Simulation summary

CuBS2 (I-42d) | r2SCAN+rVV10 | volume of the conventional unit cell (16 atoms) 222.9 Å³
K4Li5Au (I4/mmm, #139) | r2SCAN | volume of the conventional unit cell 787.2 Å³ | number of formula units Z 2
ordered Mg0.5Hg0.5Se (C2/c, #15) | MACE-MPA-0+D3(BJ) (machine-learned potential) | volume of the conventional unit cell (16 atoms) 392.7 Å³ | volume per atom 24.55 Å³
Ta5W5Mo2 (P4/mmm) | r2SCAN | volume of the conventional unit cell (12 atoms) 198.8 Å³
Ga2SeTe2 (Imm2, #44) | MACE-MPA-0 (machine-learned potential) | volume of the conventional unit cell 307.6 Å³ | number of atoms in the cell 10
LuPd2Sb (Fm-3m) | MACE-MPA-0 (machine-learned potential) | volume of the conventional unit cell (16 atoms) 301.9 Å³
PbFe2Si2O8 (P-3) | r2SCAN+U | volume of the conventional unit cell 191.8 Å³ | number of formula units Z 1 | volume per atom 14.75 Å³
Hf3WO8 (Pmmm, #47) | CHGNet 0.3.0 (machine-learned potential) | volume of the conventional unit cell 131.5 Å³ | number of formula units Z 1
ZrAu (P4/nmm, #129) | TM | volume of the conventional unit cell 78.20 Å³ | number of atoms in the cell 4 | volume per atom 19.55 Å³
CaSe2 (I4/mcm, #140) | r2SCAN | volume of the conventional unit cell 294.8 Å³ | number of formula units Z 4
CsCaH3 (Pm-3m, #221) | PBEsol | volume of the conventional unit cell (5 atoms) 93.42 Å³
CoP3 (Im-3) | r2SCANh | volume of the conventional unit cell (32 atoms) 450.9 Å³